Within DFT-r2SCAN, Li4GdOsO6 [C2, No. 5] is found to have an O 2p electron count per atom (filled states) of 5.0 and a DOS-weighted average of E − E_VBM over occupied O 2p states of -3.24 eV.
Ba2Mg6Zn3 [P-62m] was studied in DFT-r2SCAN, where its Ba 5p electron count per atom (filled states) equals 6.0, its occupied Ba 5p band center relative to the Fermi level equals -13.81 eV, its Zn 3d electron count per atom (filled states) equals 10 and its occupied Zn 3d band center relative to the Fermi level equals -7.25 eV.
Sm3Co3Ga [Cmcm] was studied in DFT-r2SCAN, where its Ga 4p electron count per atom (filled states) equals 2.5 and its occupied Ga 4p band center relative to the Fermi level equals -2.50 eV.
Na2MnNpSe4 [P2/m, No. 10] was studied in DFT-r2SCAN, where its Mn 3d electron count per atom (filled states) equals 5.3, its DOS-weighted average of E − E_VBM over occupied Mn 3d states equals -2.89 eV, its Np 6d electron count per atom (filled states) equals 2.3, its Np 5f electron count per atom (filled states) equals 4.0, its DOS-weighted average of E − E_VBM over occupied Np 5f states equals -1.20 eV and its Se 4p electron count per atom (filled states) equals 4.8.
Y2AgGe3 [Fmmm, No. 69] was studied in DFT-r2SCAN, where its Y 4d electron count per atom (filled states) equals 2.2, its occupied Y 4d band center relative to the Fermi level equals -2.56 eV, its Ag 4d electron count per atom (filled states) equals 9.7, its occupied Ag 4d band center relative to the Fermi level equals -6.20 eV, its Ge 4s electron count per atom (filled states) equals 1.3 and its occupied Ge 4s band center relative to the Fermi level equals -9.69 eV.
ordered Rb0.5Na0.5PbI3 [R3, No. 146] was studied in r2SCAN+rVV10, where its Rb 4p electron count per atom (filled states) equals 6.0, its DOS-weighted average of E − E_VBM over occupied Rb 4p states equals -10.18 eV, its Pb 6s electron count per atom (filled states) equals 2.0, its DOS-weighted average of E − E_VBM over occupied Pb 6s states equals -7.13 eV, its Pb 6p electron count per atom (filled states) equals 1.6 and its I 5p electron count per atom (filled states) equals 5.4.
Within DFT-r2SCAN, Sc2CoZn [P4/mmm, No. 123] is found to have a Sc 3d electron count per atom (filled states) of 2.1, an occupied Sc 3d band center relative to the Fermi level of -1.65 eV, a Co 3d electron count per atom (filled states) of 7.9, an occupied Co 3d band center relative to the Fermi level of -1.97 eV, a Zn 3d electron count per atom (filled states) of 9.9 and an occupied Zn 3d band center relative to the Fermi level of -7.17 eV.
Within r2SCAN+rVV10, Ba2TiSe3S [Immm, No. 71] is found to have a Ba 5p electron count per atom (filled states) of 6.0, an occupied Ba 5p band center relative to the Fermi level of -12.49 eV, a Ti 3d electron count per atom (filled states) of 2.7, an occupied Ti 3d band center relative to the Fermi level of -2.95 eV, a Se 4p electron count per atom (filled states) of 5.1 and an occupied Se 4p band center relative to the Fermi level of -1.87 eV.